Within r²SCAN, iron germanide (Fe₁₃Ge₂) [P1̄] is found to have a compression modulus of 160 GPa.